First-principles data

Ca₂(HF)₂(AsF₆)(HF₂)₂F (space group P4₃22) was studied in r²SCAN, harmonic, where its high-to-low edge ratio of the lowest-lying vibrational band gap at the r2SCAN level (1 if no gap opens) equals 1.11, its ω_max (r2SCAN) equals 3041 cm-1 and its softest optical mode frequency at the Γ point (r2SCAN, negative for an unstable mode) equals 29 cm-1.